DFT results

rhombohedral Hf2Mn3Ni [R-3m], (11-23) surface
functional: DFT (r2SCAN)
adsorption energy of COOH by r2SCAN: -2.72 eV
adsorption energy of HCOO by r2SCAN: -4.00 eV
adsorption energy of COOH less that of HCOO by r2SCAN: 1.281 eV